Simulation summary

Calculations on SrAg2Ge2 [I4/mmm] with r2SCAN yield an imaginary part of the dielectric constant due to interband transitions at 3 eV of 12 and an imaginary part of the dielectric constant due to interband transitions at 5 eV of 7.0.

Calculations on S_i in Cu2SiS3 [Cmc2_1, orthorhombic] (at the defect's most favorable μ limit) with r²SCAN with HSE06 band edges (remark: further charges may be stable) yield a defect formation energy ΔHD,q (q = 0, EF = EV) of 2.97 eV, a defect formation energy ΔHD,q (q = -1, EF = EV) of 4.94 eV and a defect formation energy ΔHD,q (q = -2, EF = EV) of 6.35 eV.

Calculations on Ag2Pt5Pd [Immm, orthorhombic] (+0.8% uniaxial strain parallel to [001]) with PET-OMat-S (machine-learned potential) yield a strain energy of 0.350 meV/atom and a tension-positive uniaxial stress of 0.882 GPa.

With r2SCAN, we obtain for CoTbSi [P4/nmm, tetragonal] (remark: 4f levels left out) a computed electronic band gap of 0.00 eV.